Task: estimate the hybrid DFT (HSE06) result for a neutral Ge-on-Pt antisite in a sheet of Ge2PtS2Te2 (35-atom cell, from the pure elements).
Answer: formation enthalpy 2.4 eV

Task: estimate the DFT (r2SCAN) result for a neutral carbon monovacancy in Zr2AlC MAX phase (C-rich conditions).
Answer: formation enthalpy 3.3 eV

Q: What does vdW-DF3-opt2 give for a neutral bromine interstitial in Ba4PtPdBr2 (P2/m) (32-atom host supercell, chemical potentials taken from the elemental phases) (remark: doubtful: it includes the strain energy of another functional's geometry)?
A: The formation enthalpy is -2.3 eV.

Q: What does hybrid DFT (HSE06) give for a neutral Pd-on-Si antisite (next to 4 Ni, 4 Pd and 1 Pt) in PtPdNi2Si2 (P4mm) (24-atom cell, from the pure elements) (remark: doubtful: it includes the strain energy of another functional's geometry)?
A: The formation enthalpy is 3.4 eV.

Task: estimate the DFT (LDA) result for a neutral aluminum monovacancy in Ti4Al3 (Cmmm) (supercell of 28 atoms, under aluminum-rich conditions) (remark: doubtful: it includes the strain energy of another functional's geometry).
Answer: formation enthalpy 2.7 eV

Q: What does hybrid DFT (HSE06) give for neutral arsenic on the gallium site in InGa2AlAs4 (C2/m) (32-atom host supercell, chemical potentials taken from the elemental phases) (remark: doubtful: it includes the strain energy of another functional's geometry)?
A: The formation enthalpy is 0.5 eV.

Task: estimate the hybrid DFT (HSE06) result for a neutral silver monovacancy in Ag3VS3Se (R3m) (32-atom host supercell, chemical potentials taken from the elemental phases) (remark: doubtful: it includes the strain energy of another functional's geometry).
Answer: formation enthalpy 0.9 eV

Q: What does DFT (r2SCAN) give for a neutral oxygen monovacancy in H-type La2Si2O7 (2i site at (0.3, 0.9, 0.98), O-rich conditions)?
A: The formation enthalpy is 5.7 eV.

Task: estimate the DFT (r2SCAN) result for a neutral aluminum monovacancy in Y3Ag2Al7 (R-3m) (Wyckoff site 18h, x = 0.16, y = 0.84, z = 0.25, aluminum-rich growth) (remark: ends as Ag on Al's site beside a vacancy of Ag).
Answer: formation enthalpy 1.4 eV

Task: estimate the DFT (r2SCAN) result for a neutral bismuth monovacancy in CaY4AgAlBi (P21/m) (Bi-rich conditions).
Answer: formation enthalpy 3.1 eV

Q: What does DFT (LDA) give for a neutral silver monovacancy (next to 2 Ag, 4 Cu, 2 Ni and 4 Sn) in Ag2Cu3NiSn2 (Pm) (32-atom host supercell, chemical potentials taken from the elemental phases) (remark: doubtful: it includes the strain energy of another functional's geometry)?
A: The formation enthalpy is 0.8 eV.

Q: What does r2SCAN+rVV10 give for a neutral selenium monovacancy in TiSe5 (Cmcm) (Wyckoff site 8f, x = 0, y = 0.43, z = 0.65, Se-rich chemical potential)?
A: The formation enthalpy is 0.8 eV.

Q: What does DFT-PBEsol give for a neutral H interstitial in Hf2GeSiO8 (Cmmm) (24-atom cell, from the pure elements)?
A: The formation enthalpy is 0.4 eV.